Simulation summary

ZnCo3O7 (space group R-3) was studied in r2SCAN+U, where its unit-cell volume (hexagonal axes, 66 atoms) equals 669.9 Å³.
Within PBEsol, wurtzite CdS (space group P6_3mc) is found to have a unit-cell volume of 98.60 Å³ and a number of formula units Z of 2.
Within r²SCAN, tetragonal LiThMnSi2 (space group P4_2/mmc) is found to have a unit-cell volume (10 atoms) of 179.5 Å³.
In6P3SbAs2 (space group P31m) was studied in PBEsol, where its unit-cell volume (Z = 1) equals 332.6 Å³.